First-principles data

| crystal | symmetry | functional | result |
|---|---|---|---|
| CsPO2N2H4 | P43212 | r²SCAN | u_rms,∥c(Cs, 298 K) 0.160 Å; rms thermal displacement of Cs atoms normal to the c axis at 298 K 0.140 Å; u_rms,∥c(P, 298 K) 0.124 Å; rms thermal displacement of P atoms normal to the c axis at 298 K 0.119 Å; u_rms,∥c(O, 298 K) 0.162 Å; rms thermal displacement of O atoms normal to the c axis at 298 K 0.143 Å |
| Ga1 In1 La2 O6 | #14 | r²SCAN | root-mean-square displacement of gallium atoms along a at 298 K 0.062 Å; r.m.s. amplitude of vibration of gallium parallel to the b axis at 298 K 0.063 Å; u_rms,∥c(Ga, 298 K) 0.061 Å; root-mean-square displacement of oxygen atoms along a at 298 K 0.083 Å; r.m.s. amplitude of vibration of oxygen parallel to the b axis at 298 K 0.086 Å; u_rms,∥c(O, 298 K) 0.084 Å |
| Eu2HoTaO6 | P21/c | r²SCAN | root-mean-square displacement of europium atoms along a at 298 K 0.085 Å; r.m.s. amplitude of vibration of europium parallel to the b axis at 298 K 0.084 Å; u_rms,∥c(Eu, 298 K) 0.084 Å; root-mean-square displacement of holmium atoms along a at 298 K 0.065 Å; r.m.s. amplitude of vibration of holmium parallel to the b axis at 298 K 0.063 Å; u_rms,∥c(Ho, 298 K) 0.064 Å |
| TmCuB5O10 | Ibam | r²SCAN | root-mean-square displacement of boron atoms along a at 298 K 0.084 Å; r.m.s. amplitude of vibration of boron parallel to the b axis at 298 K 0.068 Å; u_rms,∥c(B, 298 K) 0.062 Å; root-mean-square displacement of oxygen atoms along a at 298 K 0.106 Å; r.m.s. amplitude of vibration of oxygen parallel to the b axis at 298 K 0.079 Å; u_rms,∥c(O, 298 K) 0.070 Å |